DFT results

AMSET without the carriers' screening of phonons (r²SCAN's bands fitted to HSE06's, with spin-orbit coupling) predicts that Cu₂Sr₅O₈ in I4/mmm has a Fröhlich scattering fraction for holes in the impurity-free crystal at 600 K of 98 %, a best-to-worst-axis S²σ ratio at 600 K from AMSET, at the hole concentration that maximises the best-axis S²σ of 5.1, a maximum p-type power factor along the best axis at 600 K from AMSET of 3.6 μW/(cm K²), an electrical conductivity σ computed with AMSET for 10¹⁹ cm⁻³ hole doping at 600 K of 3 S/cm and a hole drift mobility μ computed using AMSET at a carrier density of 10¹⁹ cm⁻³ and 600 K of 2 cm² V⁻¹ s⁻¹.
AMSET without the carriers' screening of phonons (r²SCAN's bands fitted to HSE06's, with spin-orbit coupling) gives orthorhombic copper cadmium germanium sulfide a Fröhlich scattering fraction for holes in the impurity-free crystal at 600 K of 95 %, a best-to-worst-axis S²σ ratio at 600 K from AMSET, at the hole concentration that maximises the best-axis S²σ of 1.8, a maximum p-type power factor along the best axis at 600 K from AMSET of 17.8 μW/(cm K²), an electrical conductivity σ computed with AMSET for 10¹⁹ cm⁻³ hole doping at 600 K of 15 S/cm and a hole drift mobility μ computed using AMSET at a carrier density of 10¹⁹ cm⁻³ and 600 K of 9 cm² V⁻¹ s⁻¹.
AMSET without the carriers' screening of phonons (r²SCAN's bands fitted to HSE06's, with spin-orbit coupling) predicts that kesterite ZnAg₂GeS₄ has a Fröhlich scattering fraction for holes in the impurity-free crystal at 600 K of 83 %, a best-to-worst-axis S²σ ratio at 600 K from AMSET, at the hole concentration that maximises the best-axis S²σ of 1.6, a maximum p-type power factor along the best axis at 600 K from AMSET of 12.5 μW/(cm K²), an electrical conductivity σ computed with AMSET for 10¹⁹ cm⁻³ hole doping at 600 K of 8 S/cm and a hole drift mobility μ computed using AMSET at a carrier density of 10¹⁹ cm⁻³ and 600 K of 5 cm² V⁻¹ s⁻¹.